Task: estimate the r2SCAN0 result for yttrium lithium fluoride (LiYF4) [I41/a].
Answer: volume of the unit cell (Z = 4) 281.5 Å³

Task: estimate the r2SCAN+rVV10 result for bismuth antimonide (BiSb) [I4mm].
Answer: volume of the conventional unit cell 130.5 Å³, number of formula units Z 2 and volume per atom 32.63 Å³

Q: What does DFT (r2SCAN) give for Cu1 Ga1 Mg1 [F-43m]?
A: The cell volume V (Z = 4) is 208.0 Å³.

Q: What does SCAN+rVV10 give for Be1 O2 Rb2 [I4/mmm]?
A: The cell volume is 203.2 Å³, the number of atoms in the cell is 10 and the volume per atom is 20.32 Å³.

Q: What does DFT (r2SCAN) give for Cu8Ga2Al [C2/m]?
A: The unit cell volume (22 atoms) is 268.8 Å³.

Q: What does hybrid DFT (HSE06) give for Na2 Ni1 Sn1 Te4 [I-4]?
A: The conventional cell volume is 493.6 Å³ and the number of formula units Z is 2.

Task: estimate the SevenNet-l3i5 (machine-learned potential) result for Li2 Nb2 O7 Pb1 [I4/mmm].
Answer: unit cell volume (Z = 2) 297.6 Å³

Task: estimate the MS2 result for Al1 Cu1 F1 N1 [P3m1].
Answer: unit cell volume 47.13 Å³, number of formula units Z 1 and volume per atom 11.78 Å³

Q: What does CHGNet 0.3.0 (machine-learned potential) give for Bi1 O6 Sr2 Ta1 [I4/m]?
A: The volume of the unit cell is 303.4 Å³ and the number of formula units Z is 2.

Task: estimate the r2SCAN+rVV10 result for Cs1 F9 Na1 O2 Y3 [Amm2].
Answer: unit-cell volume (32 atoms) 506.9 Å³

Task: estimate the MS-B86bl result for Co10 Mo1 Ta4 W1 [Fmmm].
Answer: unit-cell volume 797.7 Å³, number of atoms in the cell 64 and volume per atom 12.46 Å³

Q: What does r2SCAN+D3(BJ) give for Mo3 S3 Se2 Te1 [P3m1]?
A: The unit cell volume is 178.3 Å³ and the number of formula units Z is 1.

Q: What does DFT (r2SCAN) give for zinc blende germanium carbide [F-43m]?
A: The unit-cell volume is 95.60 Å³ and the number of atoms in the cell is 8.

Q: What does DFT (LDA) give for body-centered cubic gold?
A: The unit cell volume (2 atoms) is 33.85 Å³.

Q: What does DFT (r2SCAN) give for Pd2 Sc1 Zn1 [I4/mmm]?
A: The unit cell volume is 124.8 Å³ and the number of formula units Z is 2.

Q: What does DFT (PBE) give for Eu3 F4 S2 [I4/mmm]?
A: The unit cell volume is 314.5 Å³ and the number of formula units Z is 2.

Q: What does GFN1-xTB (tight binding) give for 2H-tungsten diselenide?
A: The cell volume V is 113.1 Å³ and the number of formula units Z is 2.

Task: estimate the MACE-MPA-0 (machine-learned potential) result for Hf1 N2 Ti3 [Imma].
Answer: conventional cell volume 317.0 Å³ and number of formula units Z 4

Task: estimate the DFT (r2SCAN) result for Al4 As5 In2 Sb1 [P3m1].
Answer: unit cell volume (12 atoms) 308.8 Å³

Task: estimate the DFT (r2SCAN) result for Ag8 Nb1 [I4/mmm].
Answer: volume of the unit cell (18 atoms) 313.7 Å³

Task: estimate the DFT (PBEsol) result for Pt1 Sn1 Te1 [Pca21].
Answer: cell volume V 273.9 Å³ and number of formula units Z 4

Task: estimate the hybrid DFT (HSE06) result for Cd3 Mg1 Zn4 Zr4 [I4mm].
Answer: volume of the unit cell 473.1 Å³ and number of formula units Z 2

Q: What does SevenNet-0 (machine-learned potential) give for Bi1 Sb1 Y2 Zr2 [Cmcm]?
A: The volume of the unit cell is 627.4 Å³ and the number of formula units Z is 4.

Q: What does DFT (r2SCAN) give for Al1 B2 Ga1 In2 N6 [P1]?
A: The volume of the conventional unit cell is 133.8 Å³ and the number of atoms in the cell is 12.

Q: What does DFT (PBEsol) give for Fe1 Ge2 Sc1 Zr1 [C2/m]?
A: The cell volume (20 atoms) is 329.0 Å³.

Q: What does DFT (PBEsol) give for Al3 Cu2 Ni1 [Cmmm]?
A: The unit cell volume (12 atoms) is 149.0 Å³.

Q: What does DFT (r2SCAN) give for Ge3 Ti5 [P63/mcm]?
A: The volume of the conventional unit cell (16 atoms) is 256.3 Å³.

Q: What does r2SCAN+rVV10 give for Ag1 Cs1 Se2 Zn1 [Cmme]?
A: The volume of the unit cell is 566.0 Å³, the number of atoms in the cell is 20 and the volume per atom is 28.30 Å³.

Task: estimate the DFT (r2SCAN) result for ThCr2Si2-type SrPd2Sb2 [I4/mmm].
Answer: unit cell volume 237.9 Å³ and number of atoms in the cell 10

Q: What does MACE-MPA-0 (machine-learned potential) give for L10 FePd [P4/mmm]?
A: The unit cell volume is 28.05 Å³ and the number of formula units Z is 1.

Q: What does PBE+D3 give for Ba2 O6 P1 Sb1 [Fm-3m]?
A: The volume of the unit cell is 547.4 Å³, the number of formula units Z is 4 and the volume per atom is 13.68 Å³.

Q: What does hybrid DFT (HSE06) give for Cd1 Li2 P2 Zn1 [R3m]?
A: The unit cell volume (hexagonal axes) is 310.7 Å³ and the number of formula units Z is 3.